First-principles data

## trigonal Rb₃Li₂AuF₉ (space group P-3m1, No. 164)
r²SCAN results
magnetic moment: 0.00 μB per formula unit